Computed values

CaClH [P63/mmc, hexagonal] by PBEsol -> cell volume V (Z = 2) 98.64 Å³
PbBi12O20 [I23] by HSE06 -> cell volume V (66 atoms) 1099 Å³
In2IrLi [Fm-3m, cubic] by PBEsol -> cell volume V (16 atoms) 267.6 Å³
tetragonal KN3 [I4/mcm] by PBEsol -> cell volume V 259.1 Å³, number of formula units Z 4, volume per atom 16.19 Å³
CuF3MgP2Sr3 [P-3m1, trigonal] by r²SCAN -> cell volume V 386.0 Å³, number of formula units Z 2, volume per atom 19.30 Å³
AuInYZn [F-43m, cubic] by PET-OMAD-S (machine-learned potential) -> cell volume V (16 atoms) 316.9 Å³
Al3CuRh4 [R-3m, rhombohedral] by r²SCAN -> cell volume V (hexagonal axes) 313.5 Å³, number of formula units Z 3
Y2C electride [R-3m] by r2SCAN+D3(BJ)-ATM -> cell volume V (hexagonal axes, 9 atoms) 206.1 Å³